{"compound": "monoclinic SrAg2SiSe2S2", "space_group": "C2", "method": "DFT (r2SCAN)", "mean Ag Bader volume [Å³]": 21.2, "mean Sr Bader volume [Å³]": 20.1, "mean Si Bader volume [Å³]": 6.8, "mean Se Bader volume [Å³]": 31.1, "mean S Bader volume [Å³]": 28.5}
{"compound": "tetragonal Rb2HgF4", "space_group": "I4/mmm", "method": "DFT (r2SCAN)", "elastic tensor component C11 [GPa]": 63.9, "elastic tensor component C12 [GPa]": 15.9, "elastic tensor component C13 [GPa]": 29.3, "elastic tensor component C33 [GPa]": 70.9, "elastic tensor component C44 [GPa]": 9.3, "elastic tensor component C66 [GPa]": 6.1}
{"compound": "trigonal AuAg5Sn6", "space_group": "P-3m1", "method": "DFT (r2SCAN)", "mean density of states in a window of roughly ±0.4 eV centred on E_F [states/eV per atom]": 0.344}
{"compound": "V2H", "space_group": "C2/m", "method": "DFT (r2SCAN)", "remark": "elastically unstable", "elastic tensor component C44 [GPa]": 26.2, "elastic tensor component C55 [GPa]": 114, "elastic tensor component C66 [GPa]": 24.4, "elastic tensor component C15 [GPa]": -31.3, "elastic tensor component C25 [GPa]": 14.4, "elastic tensor component C35 [GPa]": -13.9}